DFT results

Mg₆Ca₂BaSb₆ in P3̄1m | DFT (PBEsol) | conventional cell volume (15 atoms) 438.4 Å³ | volume per atom 29.23 Å³
NbSnHfSe₆ in P3m1 | rev-vdW-DF2 | conventional cell volume (Z = 1) 218.2 Å³